Computed values

We ran r²SCAN on V7Ir (I4/mmm, No. 139) and found that its enthalpy of formation is -0.3 eV/atom.

We ran r²SCAN on ThB2C (R-3m, No. 166) and found that its Fermi-level DOS projected onto Th 6d orbitals (per eV per Th atom) is 0.21, its Fermi-level DOS projected onto Th 5f orbitals (per eV per Th atom) is 0.19, its Fermi-level DOS projected onto B 2p orbitals (per eV per B atom) is 0.071 and its Fermi-level DOS projected onto C 2p orbitals (per eV per C atom) is 0.084.

We ran r²SCAN on SrIr4B4 (P4_2/n, No. 86) and found that its interband ε2 at 0.5 eV is 15, its interband ε2 at 0.75 eV is 11, its interband ε2 at 1 eV is 21, its interband ε2 at 1.25 eV is 21, its interband ε2 at 1.5 eV is 18 and its interband ε2 at 2 eV is 17.

When C8H13Cl2N5O4Zn (P-1, No. 2) is calculated with r2SCAN+rVV10, the main component Vzz of the EFG tensor at Zn is 2.72 ×10²¹ V/m², the asymmetry parameter η of the Zn EFG tensor is 0.07, the unsigned quadrupole coupling constant (QCC) of Zn is 8.03 MHz and the highest Zn NQR frequency is 2.41 MHz.

When electrons as charge carriers in YCuHfS4 (Imma, No. 74) is calculated with r2SCAN+SOC (remark: The undoped crystal's own electrons and holes change the coefficient by 10 μV/K or more up to 10¹⁹ per cm³ at 600 K and up to 10¹⁹ at 900 K, and the second set's often at heavier doping and lower temperature too. Those values hang on the gap, and on giving electrons and holes the same relaxation time. r2SCAN usually makes a gap too narrow. HSE06 gives these bands a gap of 0.99 eV), the maximum S²σ/τ at 300 K is 2.3 ×10¹⁰ W/(m K² s), the maximum S²σ/τ at 600 K is 9.4 ×10¹⁰ W/(m K² s) and the maximum S²σ/τ at 900 K is 21 ×10¹⁰ W/(m K² s).

When iodine at the chlorine position in N5S5Cl (C2/c, No. 15) (1 in 4) is calculated with r2SCAN+D4 (remark: doubtful: it includes the strain energy of another functional's geometry), the energy of substitution is 0.6 eV.

When PdGaRhO6 (P4_2nm, No. 102) is calculated with r2SCAN shifted to the HSE06 gap, the calculated absorption onset relative to the band gap is 0.04 eV, the direct absorption onset at α = 10 μm⁻¹ is 1.35 eV, the absorption coefficient at 589 nm from direct transitions is 43 per μm and the photovoltaic efficiency limit of a 0.5 μm film from direct optical transitions is 32.3 %.

When AgAlSiTe2Se2 (P1) is calculated with PBEsol, the enthalpy of formation is -0.3 eV/atom.

When MgNi3 (R-3m, No. 166) is calculated with r²SCAN, the average Bader volume per Mg atom is 5.7 Å³ and the average Bader volume per Ni atom is 14.9 Å³.

When HoCuO3 (Pbcm, No. 57) is calculated with r2SCAN+U, the enthalpy of formation is -2.4 eV/atom.

We ran MACE-MPA-0 (machine-learned potential) on Ti3RuAg4 (P4/mmm, No. 123) and found that its minimum optical phonon frequency ω_min at the Γ point (imaginary modes negative) is 56.78 cm^-1.

We ran r2SCAN+rVV10 on glassy Si0.8C0.1N0.1:H (10 at.% H, 2.497 g/cm3) (remark: a learned potential made the glass) and found that its modulus of elasticity is 141.662 GPa, its bond length (mean) is 2.164 Å, its formation energy is 0.059 eV/atom and its pressure is 1.954 GPa.